GeMg2Se6Si (space group R3) was studied in SevenNet-0 (machine-learned potential), where its unit-cell volume (hexagonal axes) equals 673.1 Å³, its number of formula units Z equals 3 and its volume per atom equals 22.44 Å³. Within MACE-MPA-0 (machine-learned potential), AlCo2Hf (space group I4/mmm) is found to have a unit cell volume of 108.3 Å³ and a number of formula units Z of 2.